{"formula": "IrEuGe3", "sg": "I4mm, tetragonal", "xc": "r²SCAN", "unit cell volume [Å³]": 197.0, "number of atoms in the cell": 10, "volume per atom [Å³]": 19.70}
{"formula": "MgGeP2", "sg": "I-42d", "xc": "GGA-PBEsol", "unit cell volume (16 atoms) [Å³]": 352.3}
{"formula": "W5Ti7", "sg": "Cmmm, orthorhombic", "xc": "EAM (force field)", "unit cell volume [Å³]": 403.2, "number of atoms in the cell": 24}
{"formula": "GeSi2O6", "sg": "C2, monoclinic", "xc": "PET-OMat-S (machine-learned potential)", "unit cell volume [Å³]": 245.5, "number of atoms in the cell": 18}
{"formula": "KSbO2", "sg": "Ama2, orthorhombic", "xc": "r2SCAN+rVV10", "unit-cell volume (Z = 4) [Å³]": 335.7}
{"formula": "TiLa2N3", "sg": "C2/c, monoclinic", "xc": "r²SCAN", "unit cell volume (48 atoms) [Å³]": 770.9}
{"formula": "Na8SF6", "sg": "R-3, rhombohedral", "xc": "PET-MAD-S 1.6+D3(BJ) (machine-learned potential)", "volume of the unit cell (hexagonal axes) [Å³]": 675.8, "number of atoms in the cell": 45}
{"formula": "Na2TcF7", "sg": "C2/c", "xc": "r²SCAN", "cell volume V (Z = 4) [Å³]": 514.4}
{"formula": "AuAgZn2", "sg": "Fm-3m", "xc": "vdW-DF-cx", "unit cell volume (Z = 4) [Å³]": 245.6, "volume per atom [Å³]": 15.35}
{"formula": "NiWO4", "sg": "P2/c", "xc": "revPBE+D3", "remark": "D3 may have made this false", "cell volume V (Z = 2) [Å³]": 128.5, "volume per atom [Å³]": 10.71}
{"formula": "Ru3LuB2", "sg": "P6/mmm, hexagonal", "xc": "r²SCAN", "cell volume (6 atoms) [Å³]": 77.04}
{"formula": "Lu2WO6", "sg": "P2/c", "xc": "r²SCAN", "cell volume (36 atoms) [Å³]": 429.1, "volume per atom [Å³]": 11.92}
{"formula": "trigonal Te", "sg": "P3121", "xc": "PBE+D3(BJ)", "conventional cell volume (3 atoms) [Å³]": 96.11, "volume per atom [Å³]": 32.04}
{"formula": "Zr4MnBi2", "sg": "I4/mcm", "xc": "r²SCAN", "unit cell volume [Å³]": 669.2, "number of atoms in the cell": 28, "volume per atom [Å³]": 23.90}
{"formula": "SnGa2CuN4", "sg": "P-6m2, hexagonal", "xc": "GGA-PBEsol", "cell volume V (Z = 1) [Å³]": 96.47}
{"formula": "GePoO4", "sg": "P2/c, monoclinic", "xc": "r²SCAN", "conventional cell volume (12 atoms) [Å³]": 139.4}
{"formula": "Pd4Ni2Ge2Si", "sg": "Amm2", "xc": "GGA-PBEsol", "unit cell volume [Å³]": 241.3, "number of atoms in the cell": 18}
{"formula": "TiTaRu2", "sg": "Fm-3m", "xc": "PET-MAD-S 1.6 (machine-learned potential)", "volume of the unit cell (16 atoms) [Å³]": 244.1}
{"formula": "CrCoN2", "sg": "Pna2_1, orthorhombic", "xc": "r²SCAN", "cell volume V [Å³]": 169.9, "number of atoms in the cell": 16, "volume per atom [Å³]": 10.62}
{"formula": "ZrVS4", "sg": "Pc", "xc": "GGA-PBEsol", "volume of the unit cell (12 atoms) [Å³]": 218.7}
{"formula": "alpha-PbO2-type tin(IV) oxide", "sg": "Pbcn, orthorhombic", "xc": "r²SCAN", "volume of the conventional unit cell (Z = 4) [Å³]": 142.4}
{"formula": "Ga6CdGeAs8", "sg": "P-42m, tetragonal", "xc": "r²SCAN", "unit cell volume (Z = 1) [Å³]": 373.9, "volume per atom [Å³]": 23.37}
{"formula": "Al4In2N5As", "sg": "P3m1, trigonal", "xc": "rev-vdW-DF2", "cell volume (12 atoms) [Å³]": 168.1, "volume per atom [Å³]": 14.01}
{"formula": "IrPdSi2", "sg": "Pmm2, orthorhombic", "xc": "GGA-PBE", "unit cell volume [Å³]": 169.4, "number of atoms in the cell": 12, "volume per atom [Å³]": 14.12}